Calculated properties

SevenNet-0 (machine-learned potential) predicts that the v_Sn[0] defect (site 1 of 3) in trigonal AuCu2Sn3 in P-3m1 (36-atom supercell, referenced to the pure elements) has a ΔEf of 1.21 eV. r²SCAN+rVV10 predicts that a neutral Al vacancy in CdAlSbTe in R3m (Al-rich) has a ΔEf of 0.20 eV. SevenNet-l3i5 (machine-learned potential) gives the Ge_Sn[0] defect (site 1 of 3) in hexagonal SnGe in P-6m2 (36-atom simulation cell, Ge-rich chemical potentials) a ΔEf of 0.10 eV. r²SCAN+rVV10 gives the v_S[0] defect in monoclinic Ge(SO4)2 in C2/c (at the S-rich extreme) a ΔEf of 7.35 eV. r²SCAN+rVV10 gives a neutral In vacancy in C14H12InN5O8 in Aea2 (In-rich) a ΔEf of 8.52 eV. HSE predicts that the v_Pb[0] defect (site 4 of 4) in monoclinic Pb4SnSe4Te in Cm (30-atom supercell, referenced to the pure elements) (remark: doubtful: it includes the strain energy of another functional's geometry) has a ΔEf of 1.89 eV. rev-vdW-DF2 predicts that the H_i[0] defect in monoclinic Au3In2Sb in C2/m (36-atom supercell, referenced to the pure elements) (remark: doubtful: it includes the strain energy of another functional's geometry) has a ΔEf of 0.88 eV. r²SCAN+rVV10 predicts that the v_Te[0] defect in monoclinic Bi3InTe6 in Cm (at the Te-rich extreme) has a ΔEf of 1.60 eV. HSE gives the Ni_Cu[0] defect in monoclinic Ru2NiCu in P2/m (32-atom supercell, referenced to the pure elements) (remark: doubtful: it includes the strain energy of another functional's geometry) a ΔEf of -0.35 eV. r²SCAN predicts that the Va_O[0] defect in tetragonal VO(AsO4) in P4/n (at the O-rich extreme) has a ΔEf of 2.07 eV. rVV10 gives a neutral Se vacancy (site 2 of 4) in SnPt3S4Se4 in P3m1 (36-atom cell, from the pure elements) a ΔEf of 1.68 eV. r²SCAN gives the Sb_Ga[0] defect in monoclinic In2GaSb3 in P21 (24-atom supercell, referenced to the pure elements) (remark: doubtful) a ΔEf of 1.72 eV.